First-principles data

- tetragonal Co8Ru (I4/mmm): HSE12s (remark: doubtful: the cell isn't fully relaxed; another spin order may be lower) total magnetic moment 19.11 μB per formula unit
- cubic Cs3Re4O4(PO4)3 (P-43m): r2SCAN magnetic moment per formula unit 2.00 μB
- orthorhombic SnB2O4 (Ama2): r2SCAN net magnetic moment 0.00 μB/formula unit
- rhombohedral Cs4La3PuTe8 (R-3m): r2SCAN+rVV10 total magnetization per formula unit 5.00 μ_B